RuTa5W4 (space group P4/mmm) by r²SCAN -> volume of the conventional unit cell 165.8 Å³, number of atoms in the cell 10, volume per atom 16.58 Å³